{"formula": "VGe2", "sg": "Pnma", "xc": "DFT (r2SCAN)", "cell volume V (Z = 4) [Å³]": 182.1}
{"formula": "orthorhombic Ga6Ag2SrBa", "sg": "Amm2, #38", "xc": "MACE-MPA-0 (machine-learned potential)", "cell volume V (20 atoms) [Å³]": 458.3}
{"formula": "pyrite-type IrO2", "xc": "PET-MAD-S 1.6 (machine-learned potential)", "cell volume V [Å³]": 116.1, "number of atoms in the cell": 12}
{"formula": "C14H15N3O4S", "sg": "P-1", "xc": "r2SCAN+rVV10", "cell volume V [Å³]": 682.3, "number of atoms in the cell": 74}
{"formula": "orthorhombic PtMgSi", "sg": "Pnma, #62", "xc": "DFT (r2SCAN)", "cell volume V (12 atoms) [Å³]": 210.2}
{"formula": "rhombohedral SnAlS2", "sg": "R-3m, #166", "xc": "PET-OMAD-S (machine-learned potential)", "cell volume V (hexagonal axes, Z = 3) [Å³]": 249.7}
{"formula": "rhombohedral NbTaNa2O6", "sg": "R3, #146", "xc": "DFT (r2SCAN)", "cell volume V (hexagonal axes) [Å³]": 384.4, "number of formula units Z": 3}
{"formula": "rhombohedral BiLuO3", "sg": "R3c, #161", "xc": "rVV10", "cell volume V (hexagonal axes) [Å³]": 464.7, "number of formula units Z": 6}
{"formula": "ZrTiSi2", "sg": "P21/m", "xc": "PET-OMat-S (machine-learned potential)", "cell volume V [Å³]": 131.4, "number of formula units Z": 2}
{"formula": "tetragonal Tl8RhGd2", "sg": "P4/mmm, #123", "xc": "DFT (r2SCAN)", "cell volume V (11 atoms) [Å³]": 281.9}
{"formula": "trigonal CrHf2N3", "sg": "P-3m1, #164", "xc": "PBE+rVV10L", "cell volume V (Z = 1) [Å³]": 63.63}
{"formula": "ScTi6V", "sg": "P-6m2", "xc": "DFT-LDA", "cell volume V [Å³]": 129.9, "number of atoms in the cell": 8}